DFT results

ordered Ba0.25Ca0.75Se [P63/mmc] | r2SCAN+rVV10 | mean phonon frequency ⟨ω⟩ for Ba atoms: 96 cm-1 | mean phonon frequency ⟨ω⟩ for Ca atoms: 173 cm-1 | mean phonon frequency ⟨ω⟩ for Se atoms: 125 cm-1
zinc manganese tungsten oxide (ZnMnWO6) [P42nm] | r2SCAN+U | mean phonon frequency ⟨ω⟩ for Zn atoms: 174 cm-1 | mean phonon frequency ⟨ω⟩ for Mn atoms: 334 cm-1 | mean phonon frequency ⟨ω⟩ for W atoms: 184 cm-1 | mean phonon frequency ⟨ω⟩ for O atoms: 468 cm-1
Eu2 Mn1 O7 Si2 [P-421m] | r2SCAN+U | average phonon frequency ⟨ω⟩: 399 cm-1 | Debye characteristic temperature from the first moment of the phonon spectrum: 765 K | max. phononic bandgap width: 183 cm-1 | zero-point energy: 74.1 meV per atom | specific heat at constant volume at 298 K: 0.411 kJ/(kg K)
Ge1 O3 Sn1 [C2/c] | r2SCAN | mean phonon frequency ⟨ω⟩ for Sn atoms: 129 cm-1 | mean phonon frequency ⟨ω⟩ for Ge atoms: 295 cm-1 | mean phonon frequency ⟨ω⟩ for O atoms: 419 cm-1